r²SCAN+rVV10 predicts that Th2Sn5N2 (space group I4/mmm, no. 139) has a magnetic moment of 0.00 μB/formula unit.

DFT-PBE gives Cs2SnTe3 (space group Cmcm, no. 63) a magnetic moment of 0.00 μB/formula unit.

DFT-HSE06 predicts that Ru2CoNi2Al3 (space group R3m, no. 160) (remark: another spin order may be lower) has a magnetic moment of 3.68 μB/formula unit.

r²SCAN+rVV10 gives CsZr4N5 (space group R-3m, no. 166) a magnetic moment of 0.00 μB/formula unit.